Compound  Symmetry  Method  Result
tetragonal Sc2AgGa2  P4/mbm, #127  DFT (r2SCAN)  average Bader charge of Sc 1.50 e; average Bader charge of Ag -0.93 e; average Bader charge of Ga -1.03 e
tetragonal InTiMoO6  P4_2nm, #102  r2SCAN+U  average spin moment per Mo atom including induced moments 1 Bohr magnetons